DFT results

Formula  Space group  Case  Theory  Remark  Maximum PF/τ at 300 K [×10¹⁰ W/(m K² s)]  Maximum PF/τ at 600 K [×10¹⁰ W/(m K² s)]  Maximum PF/τ at 900 K [×10¹⁰ W/(m K² s)]
Sr3InP3  Pnma  n-type carriers  r²SCAN + spin-orbit coupling  -  6.1  18  28
La6WO12  R-3  holes  HSE06 + spin-orbit coupling  The holes are so heavy that they may hop rather than move in bands, which the calculation assumes  16  17  16